We ran r2SCAN on hexagonal-diamond Ge (uniaxial strain ∥ [1-100]: +1%) and found that its E_strained − E_unstrained is 0.981 meV per atom and its σ_uniaxial (tensile > 0) is 1.326 GPa.
When SiO2 (space group Cc, No. 9) ((001)-plane biaxial strain: +1.5%, cell clamped out of plane) is calculated with MACE-MPA-0 (machine-learned potential), the E_strained − E_unstrained is 1.627 meV per atom and the average in-plane stress (tensile positive) is 1.083 GPa.
When Mn3Ge (space group Pm-3m) (+3% uniaxial strain along [001], other dimensions held) is calculated with PET-OMat-S (machine-learned potential), the E_strained − E_unstrained is 7.722 meV per atom and the σ_uniaxial (tensile > 0) is 6.941 GPa.
We ran EAM (force field) on Ti3Co2Au3 (space group P-62m, No. 189) (under +2.25% shear between [11-20] and [0001]) and found that its E_strained − E_unstrained is 1.142 meV per atom and its shearing stress is 1.003 GPa.
When BaGe7P12 (space group R-3, No. 148) ((0001)-plane biaxial strain: -2%) is calculated with r2SCAN, the E_strained − E_unstrained is 7.662 meV per atom and the average in-plane stress (tensile positive) is -2.832 GPa.
When diamond (C) (under +4.5% shear between [110] and [001]) is calculated with LCBOP (force field), the E_strained − E_unstrained is 22.93 meV per atom and the shearing stress is 30.37 GPa.
When Zn3S2Se (space group I-4m2, No. 119) ((100)-plane biaxial strain: -1.5%, cell clamped out of plane) is calculated with r2SCAN, the E_strained − E_unstrained is 5.444 meV per atom and the average in-plane stress (tensile positive) is -2.725 GPa.
We ran PBEsol on YGaF6 (space group Fm-3m, No. 225) ((001)-plane biaxial strain: +2%) and found that its E_strained − E_unstrained is 9.945 meV per atom and its average in-plane stress (tensile positive) is 4.549 GPa.
When BaBF5 (space group Pmn21, No. 31) ((001)-plane biaxial strain: +1.5%, cell clamped out of plane) is calculated with PET-OMat-S+D3(BJ) (machine-learned potential), the E_strained − E_unstrained is 1.994 meV per atom and the average in-plane stress (tensile positive) is 1.457 GPa.
We ran optB88-vdW on ordered Cs0.4Li0.6At (space group C2/m, No. 12) ((100)-plane biaxial strain: +3.6%, cell clamped out of plane) and found that its E_strained − E_unstrained is 8.448 meV per atom and its average in-plane stress (tensile positive) is 0.802 GPa.
We ran PET-OMat-S (machine-learned potential) on anti-CdI2-type Ti2O (space group P-3m1) (+3% shear strain between [11-20] and [1-100]) and found that its E_strained − E_unstrained is 3.544 meV per atom and its shearing stress is 3.238 GPa.
When Y2Ir2In (space group Immm, No. 71) ((100)-plane biaxial strain: +3%, cell clamped out of plane) is calculated with PET-OMAD-S (machine-learned potential), the E_strained − E_unstrained is 26.52 meV per atom and the average in-plane stress (tensile positive) is 6.342 GPa.